Computed values

Ni12GeB5 [#71] | r2SCAN | enthalpy of formation -0.25 eV/atom
VTe3 (vanadium telluride) [#11] | r2SCAN+rVV10 | enthalpy of formation -0.29 eV/atom
RbYS2 (rubidium yttrium sulfide) [#164] | WC | enthalpy of formation -1.90 eV/atom
Hf2PtSi2 [C2/m] | HSE06 | enthalpy of formation -1.06 eV/atom